Computed values

orthorhombic Lu3V2Si3 (#63) | PBE | unit-cell volume (32 atoms) 602.2 Å³
ZnFe2V3O11 (P-1) | r2SCAN+U | unit-cell volume (34 atoms) 417.5 Å³
MgCdHfS4 (Imma) | r2SCAN+rVV10 | unit-cell volume 612.4 Å³ | number of atoms in the cell 28
Rh3Al (Pm-3m) | r2SCAN | unit-cell volume (Z = 1) 54.72 Å³
tetragonal Ag2HgSiSe4 (#121) | PBEsol+U | unit-cell volume (Z = 2) 402.7 Å³
CaHg2O3 (C2/c) | r2SCAN+rVV10 | unit-cell volume 375.4 Å³ | number of atoms in the cell 24
tetragonal Sr3STe2 (#139) | LDA | unit-cell volume (Z = 2) 384.8 Å³
tetragonal ZnSnBi2 (#122) | r2SCAN+rVV10 | unit-cell volume 545.1 Å³ | number of atoms in the cell 16
trigonal TaNb3Mo2C3 (#156) | r2SCAN+rVV10+SOC | unit-cell volume 120.6 Å³ | number of formula units Z 1
Pd (Fm-3m) | PBE | unit-cell volume 61.36 Å³ | number of atoms in the cell 4 | volume per atom 15.34 Å³
1T-PtSe2 (#164) | vdW-DF2 | unit-cell volume 75.03 Å³ | number of atoms in the cell 3
DyCsSe2 (R-3m) | MACE-MPA-0 (machine-learned potential) | unit-cell volume (hexagonal axes) 398.9 Å³ | number of formula units Z 3 | volume per atom 33.24 Å³
tetragonal Zr4RuCu (#123) | r2SCAN | unit-cell volume (6 atoms) 115.7 Å³
monoclinic Cs2KNpO4 (#10) | r2SCAN | unit-cell volume 164.2 Å³ | number of formula units Z 1
Hg3SbBr (R-3c) | r2SCAN+rVV10 | unit-cell volume (hexagonal axes, Z = 6) 957.6 Å³ | volume per atom 31.92 Å³
zinc blende MnS | revPBE+D3 (remark: D3 may have made this false) | unit-cell volume (8 atoms) 152.9 Å³